compound; space group; case; theory; remark; result
CoNiPt2; Cmmm; -; DFT-r2SCAN; -; "absorption cross section per unit volume of a small sphere in water from 400 to 700 nm 13 μm²/μm³; absorption cross section per unit volume of a small sphere in water from 700 to 1350 nm 3.6 μm²/μm³"
MgGa2P2; No. 194; -; DFT-r2SCAN; -; "average QTAIM atomic volume of Mg 6.2 Å³; average QTAIM atomic volume of Ga 17.0 Å³; average QTAIM atomic volume of P 27.9 Å³"
Si42.86N57.14 glass (at.%); -; Y_Si defect, average over sites; DFT-r2SCAN; "the same calculation in HSE06 failed its lab check in oxides; a learned potential made the glass"; charge-state transition level (-1/0) referenced to the VBM 0.34 eV
NaNi(SO4)F·2H2O; No. 11; -; r2SCAN+U; -; site-averaged Ni spin moment (incl. induced contributions) 2 μ_B
Mg0.378Zn0.622Se; F-43m; random alloy; r2SCAN+rVV10; -; E_form -1.05 eV atom⁻¹
Ba2YMn2F11; No. 145; -; r2SCAN+U; -; calculated VBM–CBM gap 4.16 eV
CsYIn2Cl6; No. 146; -; HISS; -; "hole effective mass (harmonic mean over directions) 1.567 m₀; C11 18.25 GPa; C12 16.87 GPa; C13 9.04 GPa; C33 11.77 GPa; C44 4.39 GPa"
ZrCu2P2; No. 164; -; DFT-r2SCAN; -; electrical resistivity at 300 K 22.0 micro-ohm cm
potassium dititanate (K2Ti2O5); No. 12; -; DFT-r2SCAN; -; bulk modulus B_0 69 GPa
CsBe4P3; No. 123; [100] axis strained uniaxially by +2%; DFT-PBEsol; doubtful; static relative permittivity 16.4
Zr4InSnN2; No. 187; -; DFT-r2SCAN; -; "second-order elastic constant C11 241 GPa; second-order elastic constant C12 77.3 GPa; second-order elastic constant C13 107 GPa; second-order elastic constant C33 245 GPa; second-order elastic constant C44 92.4 GPa"
CsAgCoCl4; No. 11; -; r2SCAN+U+rVV10; -; V/N 27.1 Å³/atom
31.6La2O3·57.9HfO2·10.5ZrO2 glass; -; -; r2SCAN+rVV10; "a learned potential made the glass; this method failed its lab check; its conductivities tend to be low"; "Allen–Feldman thermal conductivity κ_AF at 300 K 0.765 W/m-K; thermal diffusivity (300 K) 0.334 mm²/s"
TaWS2Se2; No. 156; +3% biaxial strain in (0001), no Poisson relaxation; DFT (LDA); -; average DOS within approximately ±0.2 eV of the Fermi level 0.464 states/eV per atom
Au3Cu; I4/mmm; +2.4% biaxial strain in the (100) plane; r2SCAN+D4; -; "average DOS within approximately ±0.2 eV of the Fermi level 0.255 states/eV per atom; ⟨v_F⟩ 11.98 10⁵ m/s; strain energy E_s 1.404 meV/atom; ⟨σ_∥⟩ (tension positive) 0.642 GPa"
NaLiGe2F6; No. 15; -; DFT-HSE06; -; "calculated smallest valence-to-conduction band separation at the same k-point 5.11 eV; calculated E_g (with SOC) 5.06 eV"
Rh6IrGa; No. 123; -; DFT-r2SCAN; -; "first-neighbor distance r(Rh–Ir) 2.67 Å; shortest Rh–Rh bond length 2.67 Å; first-neighbor distance r(Rh–Ga) 2.69 Å"
Ge3AsP2; No. 12; electrons as charge carriers; HSE06 + spin-orbit coupling; -; "S at carrier concentration 1e+18 cm⁻³ and T = 600 K -634 uV/K; S at carrier concentration 1e+19 cm⁻³ and T = 600 K -439 uV/K; S at carrier concentration 1e+20 cm⁻³ and T = 600 K -261 uV/K"
La3Au2Ga9; No. 71; -; DFT-r2SCAN; -; "imaginary part of the interband dielectric function at 0.5 eV 76; imaginary part of the interband dielectric function at 0.75 eV 50; imaginary part of the interband dielectric function at 1 eV 37; imaginary part of the interband dielectric function at 1.25 eV 31; imaginary part of the interband dielectric function at 1.5 eV 30; imaginary part of the interband dielectric function at 2 eV 28"
Pt5Ag2Zn; No. 139; -; DFT-r2SCAN; -; "imaginary part of the interband dielectric function at 3 eV 12; imaginary part of the interband dielectric function at 5 eV 4.7"
4H-SiC(0001) covered by HfH2; -; -; DFT-r2SCAN; -; interfacial energy γ 1.91 J/m2
Ta2RhS6; C2/m; -; r2SCAN+rVV10; -; "Fermi-level DOS projected onto Rh 4d orbitals (per eV per Rh atom) 0.63; Fermi-level DOS projected onto Ta 5d orbitals (per eV per Ta atom) 0.15; Fermi-level DOS projected onto S 3p orbitals (per eV per S atom) 0.15"
potassium hexahydroxoplumbate(IV) (K2Pb(OH)6); No. 148; v_O defect; r2SCAN with HSE06 band edges; further charges may be stable; "charge-state transition level (+1/+2) referenced to the VBM 2.13 eV; charge-state transition level (+1/+2) under the CBM 1.67 eV; charge-state transition level (0/+1) referenced to the VBM 3.37 eV; charge-state transition level (0/+1) under the CBM 0.42 eV"
Sr2MgAs2; No. 36; -; r2SCAN and r2SCAN+rVV10; signs depend on the cell's orientation; "Pockels coefficient r23 1.53 pm/V; Pockels coefficient r42 1.19 pm/V; Pockels coefficient r33 -0.88 pm/V; Pockels coefficient r13 0.56 pm/V; Pockels coefficient r51 0.07 pm/V"